Mn3Sn (fit over 2-15 K) by measurement -> Sommerfeld coefficient 32.48 mJ/(mol K²)